Computed values

| Formula | Space group | Functional | V/N [Å^3/atom] |
|---|---|---|---|
| Y2PdMn3Ga4 | P-4m2, no. 115 | r2SCAN meta-GGA | 18.6 |
| V8Cr4Ni3Si | Cmmm, no. 65 | r2SCAN meta-GGA | 12.4 |
| Y3Pd5 | P-62m, no. 189 | r2SCAN meta-GGA | 20.1 |
| MgPtCuTl | F-43m | PBEsol+SOC | 16.5 |